Within r2SCAN, for the best-conducting or the mean polarisation, In₆Ga (Pbcm, no. 57) is found to have a lowest plasmon energy ħω_p (highest-conductivity or averaged polarization) of 11.33 eV. Within r2SCAN, for the best-conducting or the mean polarisation, Rb3C6F2 (P-3m1) is found to have a lowest plasmon energy ħω_p (highest-conductivity or averaged polarization) of 2.39 eV. Zr3SiN (Cmcm) (wavelength: 633, thickness: 10) was studied in r2SCAN, for the best-conducting or the mean polarisation (remark: above a zero of ε1 at 1.46 eV that is too damped to count), where its lowest plasmon energy ħω_p (highest-conductivity or averaged polarization) equals 17.07 eV. Within r2SCAN, for the best-conducting or the mean polarisation, Li₄Bi₃ (Pmmm, no. 47) (remark: above a zero of ε1 at 3.85 eV that is too damped to count) is found to have a lowest plasmon energy ħω_p (highest-conductivity or averaged polarization) of 12.59 eV.